Compound  Space group  Method  Volume of the unit cell (hexagonal axes) [Å³]  Number of atoms in the cell  Volume per atom [Å³]
Sr₅Bi₂Te₂  R-3m  r²SCAN+rVV10  1070  27  39.63